First-principles data

We ran r2SCAN+U on Li4Mn3O8 (space group C2/m) and found that its unit-cell volume (30 atoms) is 265.8 Å³ and its volume per atom is 8.860 Å³.
When SiTe (silicon monotelluride) (space group C2) is calculated with rVV10, the unit-cell volume is 250.4 Å³ and the number of formula units Z is 4.
When SrLa₃SbSe₄ (space group Pnma) is calculated with r2SCAN meta-GGA, the unit-cell volume (Z = 4) is 1107 Å³.
We ran r2SCAN+rVV10 on TiTa₆W₅ (space group Immm) and found that its unit-cell volume is 402.2 Å³, its number of atoms in the cell is 24 and its volume per atom is 16.76 Å³.
We ran MACE-MPA-0 (machine-learned potential) on tetragonal SrHfO3 (space group I4/mcm) and found that its unit-cell volume is 278.9 Å³ and its number of formula units Z is 4.
We ran HSE06 hybrid DFT on YZn2SbO6 (space group R3) and found that its unit-cell volume (hexagonal axes) is 354.3 Å³ and its number of formula units Z is 3.
When Hf₅ZrO₂ (space group C2) is calculated with DFT (PBEsol), the unit-cell volume is 268.6 Å³, the number of formula units Z is 2 and the volume per atom is 16.79 Å³.
When Rb2Zn2OSeS (space group Cm) is calculated with HISS, the unit-cell volume is 322.4 Å³, the number of formula units Z is 2 and the volume per atom is 23.03 Å³.
We ran r2SCAN meta-GGA on TiAu₃Zn₃ (space group R3̄) (remark: doubtful) and found that its unit-cell volume (hexagonal axes, Z = 6) is 709.3 Å³.
We ran r2SCAN meta-GGA on YScPtPd (space group F4̄3m) and found that its unit-cell volume is 312.5 Å³ and its number of atoms in the cell is 16.
When Cs2ScSbTe4 (space group P2/m) is calculated with r2SCAN+D3, the unit-cell volume is 298.2 Å³ and the number of formula units Z is 1.
When ScGa2N3 (space group Immm) is calculated with PET-OMat-S (machine-learned potential), the unit-cell volume is 125.3 Å³ and the number of formula units Z is 2.
We ran r2SCAN meta-GGA on Na₂AgP (space group P6₃/mmc) and found that its unit-cell volume (8 atoms) is 161.4 Å³.
When KBr₄ (space group P1̄) is calculated with r2SCAN+rVV10, the unit-cell volume (Z = 2) is 333.7 Å³.
When PdCuSe₄ (space group P2/m) is calculated with HSEsol, the unit-cell volume is 122.7 Å³ and the number of formula units Z is 1.
When L12 Pt3Sn (space group Pm-3m) is calculated with DFT-LDA, the unit-cell volume is 62.84 Å³ and the number of atoms in the cell is 4.
We ran r2SCAN meta-GGA on La₂SbSe (space group R3̄m) and found that its unit-cell volume (hexagonal axes) is 382.6 Å³ and its number of atoms in the cell is 12.
We ran PET-MAD-S 1.6 (machine-learned potential) on Ge2Pb5C (space group Pm) (remark: doubtful: it relaxed to a cell whose proportions differ from the given one's by over 8%) and found that its unit-cell volume (8 atoms) is 228.5 Å³.
We ran r2SCAN meta-GGA on NaSnCl₃ (sodium tin trichloride) (space group R3c) and found that its unit-cell volume (hexagonal axes) is 906.0 Å³ and its number of formula units Z is 6.
When Sn7Ga2O6 (space group C2/m) is calculated with PET-OMat-S (machine-learned potential), the unit-cell volume is 555.2 Å³, the number of atoms in the cell is 30 and the volume per atom is 18.51 Å³.
When W₂CoZn₂O₈ (space group C2/c) is calculated with PBE+U, the unit-cell volume (52 atoms) is 612.6 Å³ and the volume per atom is 11.78 Å³.
We ran DFT-LDA on TiBr4 (space group C2/c) and found that its unit-cell volume is 537.1 Å³, its number of formula units Z is 4 and its volume per atom is 26.86 Å³.
When SrSnS₂ (space group Cm) is calculated with PET-OMAD-S (machine-learned potential), the unit-cell volume is 204.5 Å³ and the number of formula units Z is 2.
When Fe2IrPt3Ni2 (space group Pmmm) is calculated with DFT (PBEsol), the unit-cell volume (Z = 1) is 104.9 Å³.